Simulation summary

r2SCAN+U, by a search for non-collinear orders gives RhFeCa3O6 (R-3c) a total magnetization from a noncollinear calculation of 0.00 μB per formula unit.

r2SCAN+rVV10 gives SrTeS2 (C2/c) (remark: elastically unstable) a stiffness matrix element C46 of 11.9 GPa.

r2SCAN gives the (021) face of PdSeO4 (C2/c) (top layer O, then half a plane of Pd and Se, from the bulk band edges) a conduction band minimum below the vacuum level of 5.70 eV.

r2SCAN+U gives NbCo3Ba4O12 (P1) a Nb-site Vzz of 2.90 ×10²¹ V/m², an electric field gradient asymmetry η at the niobium nucleus of 0.94, a Nb quadrupolar coupling magnitude of 22.4 MHz and a highest ν_NQR(Nb) of 3.46 MHz.